Simulation summary

## Sr2Ni4Ga3Ge (P-4m2)
r²SCAN results
ε′(633 nm): -9.9
imaginary part of the dielectric function at 633 nm: 13

## ZrPt4In (Cmcm)
r²SCAN results
ε′(633 nm): 8.4
imaginary part of the dielectric function at 633 nm: 25

## Ca2MgZn6 (P-3m1)
r²SCAN results
ε′(633 nm): -21
imaginary part of the dielectric function at 633 nm: 11

## CuMg2GeSe4 (I-42m, No. 121)
r²SCAN+rVV10 results
ε′(633 nm): 6.3
imaginary part of the dielectric function at 633 nm: 2.1

## SrCa3Mg3 (Cmmm, No. 65)
r²SCAN results
ε′(633 nm): -7.9
imaginary part of the dielectric function at 633 nm: 5.7

## In3Al (R-3m)
r²SCAN results
ε′(633 nm): -47
imaginary part of the dielectric function at 633 nm: 14

## Nb3Au2 (I4/mmm, No. 139)
r²SCAN results
ε′(633 nm): 8.7
imaginary part of the dielectric function at 633 nm: 26

## Sc2Rh5AgB2 (P4/mbm, No. 127)
r²SCAN results
ε′(633 nm): -2.5
imaginary part of the dielectric function at 633 nm: 24

## YAgAu2 (Fm-3m, No. 225)
r²SCAN results
ε′(633 nm): -15
imaginary part of the dielectric function at 633 nm: 7.1

## Sc6In2CO (Fm-3m)
r²SCAN results
ε′(633 nm): 5.2
imaginary part of the dielectric function at 633 nm: 22

## MgAg6In5 (C2/m, No. 12)
r²SCAN results
ε′(633 nm): -24
imaginary part of the dielectric function at 633 nm: 15

## Mn2TiGe (Fm-3m)
r²SCAN results
ε′(633 nm): 0.46
imaginary part of the dielectric function at 633 nm: 20

## Pd3AuO6 (Cmmm, No. 65)
r²SCAN results
ε′(633 nm): 4.6
imaginary part of the dielectric function at 633 nm: 13

## FeGaAl (I4mm, No. 107)
r²SCAN results
ε′(633 nm): 15
imaginary part of the dielectric function at 633 nm: 22

## La2Ni3InGe4 (P-4m2, No. 115)
r²SCAN results
ε′(633 nm): 5.0
imaginary part of the dielectric function at 633 nm: 17

## Sc5Hf3N8 (R-3m, No. 166)
r²SCAN results
ε′(633 nm): -2.5
imaginary part of the dielectric function at 633 nm: 0.59

## Sc2PtCuAl4 (Amm2, No. 38)
r²SCAN results
ε′(633 nm): -2.6
imaginary part of the dielectric function at 633 nm: 23

## ZrPdAs2 (P4/nmm, No. 129)
r²SCAN results
ε′(633 nm): -5.1
imaginary part of the dielectric function at 633 nm: 21

## Ca2RhPtN (P4/mmm, No. 123)
r²SCAN results
ε′(633 nm): -10
imaginary part of the dielectric function at 633 nm: 15

## V3FeRu4 (R-3m, No. 166)
r²SCAN results
ε′(633 nm): 6.5
imaginary part of the dielectric function at 633 nm: 37

## Sr3Rh (Cmcm, No. 63)
r²SCAN+rVV10 results
ε′(633 nm): -4.3
imaginary part of the dielectric function at 633 nm: 12

## MoNiPt2 (Pmmn)
r²SCAN results
ε′(633 nm): 8.8
imaginary part of the dielectric function at 633 nm: 48

## HfIrPt (Cmcm)
r²SCAN results
ε′(633 nm): 4.1
imaginary part of the dielectric function at 633 nm: 27

## MoZn7 (Fm-3m, No. 225)
r²SCAN results
ε′(633 nm): 11
imaginary part of the dielectric function at 633 nm: 16